When V2Pd3S8 (Pbam, No. 55) is calculated with r2SCAN shifted to the HSE06 gap, the computed onset energy in excess of the band gap E_g is 0.11 eV, the energy at which direct absorption first reaches 10 per micrometre is 1.26 eV, the α_dir(589 nm) is 28 per μm and the maximum theoretical PV efficiency for a 0.5-micrometer-thick absorber (direct absorption only) is 29.1 %.
We ran r2SCAN+rVV10 shifted to the HSE06 gap on PuLi2Br6 (P-31c, No. 163) and found that its computed onset energy in excess of the band gap E_g is 0.13 eV, its energy at which direct absorption first reaches 10 per micrometre is 3.09 eV, its α_dir(589 nm) is 0.00 per μm and its maximum theoretical PV efficiency for a 0.5-micrometer-thick absorber (direct absorption only) is 13.6 %.
When ZrSe3 (Cmcm, No. 63) is calculated with r2SCAN+rVV10 shifted to the HSE06 gap, the computed onset energy in excess of the band gap E_g is 0.67 eV, the energy at which direct absorption first reaches 10 per micrometre is 2.00 eV, the α_dir(589 nm) is 15 per μm and the maximum theoretical PV efficiency for a 0.5-micrometer-thick absorber (direct absorption only) is 17.6 %.
When C8H10FeO4 (P-1, No. 2) is calculated with r2SCAN+rVV10 shifted to the HSE06 gap, the computed onset energy in excess of the band gap E_g is 0.00 eV.
We ran r2SCAN shifted to the HSE06 gap on SnCdP14 (Pnma, No. 62) and found that its computed onset energy in excess of the band gap E_g is 0.28 eV, its energy at which direct absorption first reaches 10 per micrometre is 2.65 eV, its α_dir(589 nm) is 0.00 per μm and its maximum theoretical PV efficiency for a 0.5-micrometer-thick absorber (direct absorption only) is 14.2 %.
We ran r2SCAN shifted to the HSE06 gap on Nb2Na5F13 (C2/m, No. 12) and found that its computed onset energy in excess of the band gap E_g is 0.02 eV, its energy at which direct absorption first reaches 10 per micrometre is 3.83 eV, its α_dir(589 nm) is 0.00 per μm and its maximum theoretical PV efficiency for a 0.5-micrometer-thick absorber (direct absorption only) is 3.1 %.
When La2BiAs3 (Imm2) is calculated with r2SCAN+rVV10 shifted to the HSE06 gap, the computed onset energy in excess of the band gap E_g is 0.33 eV, the α_dir(589 nm) is 55 per μm and the maximum theoretical PV efficiency for a 0.5-micrometer-thick absorber (direct absorption only) is 4.5 %.
When SrAg5F8 (I-4m2) is calculated with r2SCAN shifted to the HSE06 gap, the computed onset energy in excess of the band gap E_g is 0.05 eV, the energy at which direct absorption first reaches 10 per micrometre is 1.07 eV and the maximum theoretical PV efficiency for a 0.5-micrometer-thick absorber (direct absorption only) is 29.2 %.